DFT results

HSE06 gives the (11-20) surface of HgNaCsF6 [P312, no. 149] (5.9 Å thick layer) a calculated minimum direct band gap of 0.187 eV.

r²SCAN gives SnVTi2 [P42/mmc, no. 131] a cell length a of 5.149 Å, a lattice parameter c of 5.212 Å, a ρ_calc of 6.378 g cm⁻³ and a nearest-neighbor distance averaged over all atoms of 2.651 Å.